Calculated properties

At the EAM (force field) level, the (001) surface of Pt2NiCu3 (I41/amd) (11.0 Å film) shows a γ_surf of 2.55 J m-2.

According to r2SCAN with HSE06 band edges, substitutional F on the O site in ordered LiTa0.125Nb0.875O3 (#146) (9b site (0.02, 0.67, 0.22)) (remark: further charges may be stable) has a charge-state transition level (+/0) referenced to the VBM of 4.24 eV and a charge-state transition level (+/0) under the CBM of 0.80 eV.

According to r2SCAN+rVV10, Cs3Rb3CaCl8 (R-3m) has a convex hull distance ΔE_hull of 40 meV per atom, a cohesive energy of 3.56 eV/atom and a density of 2.77 g/cm3.

According to r2SCAN+rVV10, Os6AlSi (#123) has a formation energy from the elements of 0.34 eV/atom.

At the r2SCAN+U level, MgPuF6 (#12) shows a mean atomic volume of 16.8 Å³ per atom.

According to r2SCAN, PbCu7In8Te16(100) (#82) has a γ_surf of 0.26 J m-2.

According to r2SCAN+D3(BJ), ZrTaSn2Se8 (#10) has a D(E) averaged from about 0.4 eV below to about 0.4 eV above EF of 0.229 states/eV per atom.

According to M11, Sc2GaN3 (#139) (at p = 6 GPa) has a theoretical electronic band gap of 6.90 eV.

According to PBEsol, ZrRhPdAg (Pmmm) has a reflectance R at λ = 589 nm of 62.58 %, a refractive index at 589 nm of 6.004, an optical extinction coefficient at a wavelength of 589 nm of 3.889, a refractive index at 193 nm of 1.200 and an optical extinction coefficient at a wavelength of 193 nm of 2.021.

At the r2SCAN with HSE06 band edges level, substitutional Li on the Zn site in La3ZnAlS7 (#173) (remark: further charges may be stable) shows a charge-state transition level (+/-) referenced to the VBM of 0.41 eV and a charge-state transition level (+/-) under the CBM of 2.90 eV.

At the HSE06 level, Nb on Sn's site next to a vacancy of Sn in rutile SnO2 (P42/mnm) (remark: Nb_Sn–v_Sn(+1) can rearrange into a lower defect; the host may rearrange around Nb_Sn–v_Sn(+1); Nb_Sn–v_Sn can rearrange into a lower defect; shallow levels aren't counted) shows a highest stable q of 1 e.

At the r2SCAN+rVV10 level, C10H14CoN8O2 (P-1) shows a nitrogen 2p occupation number per atom of 3.3, a centre of gravity of the occupied N 2p states with respect to the top of the valence band of -4.51 eV, a hydrogen 1s occupation number per atom of 0.7 and a centre of gravity of the occupied H 1s states with respect to the top of the valence band of -6.18 eV.